Simulation summary

According to r2SCAN+rVV10, C8H7N3 [P21/c] has a calculated energy band gap of 3.62 eV.
According to HSE06, Rb2NaSnOF5 [I4mm] has a calculated energy band gap of 4.62 eV.